## PtCrHfO$_{6}$ [P4$_{2}$nm]
r2SCAN meta-GGA results
Curie point temperature: 70 K
mean-field transition temperature T$_{MF}$: 97 K
paramagnetic Curie temperature θ$_{p}$: 97 K
energy span of the magnon dispersion: 55 meV
spin-wave stiffness constant D: 87 meV Å²
exchange stiffness constant A$_{ex}$: 0.71 pJ/m

## Co$_{3}$Mn$_{3}$Nb$_{2}$O$_{16}$ [P1]
r²SCAN+U results
valence-band hole effective mass at an angle of 16° to a: 5.5 m₀
hole effective mass m$_{h}$* at 6° from the b* axis: 5.8 m₀
effective mass of holes at 17° to the ab-plane normal: 9.8 m₀

## cubic K$_{2}$SnCl$_{6}$(100) on an orthorhombic SrCO$_{3}$(101) substrate
r²SCAN+rVV10 with HSE06 band edges results
ΔE$_{v}$ (K$_{2}$SnCl$_{6}$ relative to SrCO$_{3}$): -0.655 eV
ΔE$_{c}$ (K$_{2}$SnCl$_{6}$ relative to SrCO$_{3}$): -3.36 eV

## TlBeGaCl4 [P21/m]
r²SCAN+rVV10 results
calculated minimum direct band gap: 3.41 eV
calculated electronic band gap E$_{g}$ with SOC included: 3.26 eV